Computed values

crystal & symmetry & theory & remark & magnetic moment [μB per atom] \\
\hline
monoclinic InVF$_4$ & C2/c & r2SCAN+U & - & 0.0 \\
monoclinic Sn$_2$MnSe$_3$S$_3$ & Cm & r2SCAN+rVV10 & - & 0.3 \\
monoclinic NiAlW$_2$O$_8$ & P2 & r2SCAN+U & - & 0.1 \\
Mn$_6$YAs$_4$ & P$\bar{6}$m2 & DFT-r2SCAN & - & 0.1 \\
trigonal Tl$_5$PbSi$_3$ & P$\bar{3}$m1 & DFT-r2SCAN & - & 0.0 \\
tetragonal MnNi$_4$Ge$_6$ & I$\bar{4}$2m & DFT-r2SCAN & - & 0.4 \\
Cu3TaTe4 & P-43m & r2SCAN+rVV10 & - & 0.0 \\
cubic ScTiRuFe & F$\bar{4}$3m & rSCAN & doubtful & 0.2 \\
monoclinic AgPu$_4$O$_{12}$ & C2/m & DFT-r2SCAN & - & 0.4 \\
rhombohedral HgCrF$_6$ & R$\bar{3}$ & LDA+SOC & - & 0.2 \\
CeGdCu2O2S2 & P4mm & DFT-r2SCAN & - & 0.8 \\
trigonal AcInPuO$_6$ & P$\bar{3}$1c & r2SCAN+U & - & 0.2 \\